[r2SCAN] HfNiPd2 in #194: unit cell volume = 355.2 Å³, number of atoms in the cell = 24
[PBEsol] delta′-dititanium nitride: unit cell volume (12 atoms) = 147.9 Å³
[r2SCAN] Lu2GeO5 in #14: unit cell volume (Z = 4) = 410.2 Å³, volume per atom = 12.82 Å³
[PBEsol] Mg2Pd5P2 in #123: unit cell volume = 135.6 Å³, number of formula units Z = 1
[r2SCAN] Mg2BiS in #166: unit cell volume (hexagonal axes, Z = 3) = 266.4 Å³
[HSE06] NaLa(CO3)2 in Pmc21: unit cell volume (20 atoms) = 241.4 Å³
[r2SCAN+rVV10] Pt(NH3)2(NO2)2 in #12: unit cell volume = 281.1 Å³, number of formula units Z = 2
[r2SCAN] NaLiTa2O6 in #137: unit cell volume = 440.0 Å³, number of formula units Z = 4, volume per atom = 11.00 Å³
[SCAN+rVV10] Ge2CSi5 in #82: unit cell volume (Z = 2) = 278.8 Å³
[HSE06] Ba2TiFeO6 in Fm-3m: unit cell volume (40 atoms) = 499.4 Å³
[r2SCAN] La5In2Sn2 in #64: unit cell volume (Z = 4) = 1220 Å³, volume per atom = 33.88 Å³
[PET-OMAD-S (machine-learned potential)] Sc3Sn5 in #189: unit cell volume (8 atoms) = 185.6 Å³
[PBEsol] Ba2PbTi3O9 in #35: unit cell volume (30 atoms) = 381.2 Å³, volume per atom = 12.71 Å³
[r2SCAN+rVV10] pavonite (AgBi3S5): unit cell volume = 879.5 Å³, number of atoms in the cell = 36
[SevenNet-l3i5 (machine-learned potential)] BeZn3S3Se in #8: unit cell volume (Z = 2) = 314.7 Å³
[PBEsol] Pb3Zr2Se7 in I4/mmm: unit cell volume (24 atoms) = 660.5 Å³
[PBE+D4] calcium difluoride in #26: unit cell volume (6 atoms) = 88.16 Å³, volume per atom = 14.69 Å³
[LDA] Hg4TeS3 in #215: unit cell volume = 215.2 Å³, number of formula units Z = 1
[HSE06] TaPdRhAl in #139: unit cell volume = 233.1 Å³, number of formula units Z = 4
[PBEsol, at 300 K with vibrations, on the crystal relaxed again in that] α-titanium carbosilicide: unit cell volume (Z = 2) = 142.3 Å³, volume per atom = 11.86 Å³
[HSE06] LaAl25O38 in P-6m2: unit cell volume = 588.8 Å³, number of formula units Z = 1
[WC] ZrCu2Ge in #225: unit cell volume = 236.9 Å³, number of formula units Z = 4
[HSE06] TiPo in P63/mmc: unit cell volume = 92.57 Å³, number of atoms in the cell = 4, volume per atom = 23.14 Å³
[r2SCAN] HfGaAl in #65: unit cell volume = 206.4 Å³, number of atoms in the cell = 12, volume per atom = 17.20 Å³